{"formula": "ZnBa4N", "sg": "I41/a", "xc": "r²SCAN", "unit-cell volume (Z = 4) [Å³]": 1019}
{"formula": "CrVB2", "sg": "P-1", "xc": "SevenNet-0 (machine-learned potential)", "unit cell volume [Å³]": 140.0, "number of atoms in the cell": 16}
{"formula": "La4N2F", "sg": "R-3m", "xc": "PBEsol", "unit cell volume (hexagonal axes) [Å³]": 441.2, "number of formula units Z": 3}
{"formula": "AlGaInP3", "sg": "Cm", "xc": "GFN1-xTB (tight binding)", "unit cell volume (Z = 2) [Å³]": 276.8}